Simulation summary

trigonal TlMnAs3S6 (space group P31c, no. 159) / r2SCAN meta-GGA / vibrational entropy (50 K): 68 J/(mol K) / vibrational entropy (100 K): 158 J/(mol K) / vibrational entropy (200 K): 297 J/(mol K) / vibrational entropy (298 K): 394 J/(mol K) / vibrational entropy (600 K): 578 J/(mol K) / vibrational entropy (1000 K): 716 J/(mol K)
SrTl2P2 (space group P63/mmc) / r2SCAN meta-GGA / lowest optical phonon at the zone centre (negative if imaginary): 23.89 cm⁻¹ / mean linear thermal expansion coefficient at 300 K: 13.11 10⁻⁶/K / thermal expansion coefficient across the c axis at 300 K: 13.12 10⁻⁶/K / thermal expansion coefficient along the c axis at 300 K: 13.07 10⁻⁶/K / mean Grüneisen parameter at 300 K: 1.295 / heat capacity at constant pressure at 300 K: 120.35 J/(mol K)